{"formula": "cubic IrSi", "sg": "Pm-3m", "xc": "PBE", "unit cell volume [Å³]": 27.11, "number of formula units Z": 1}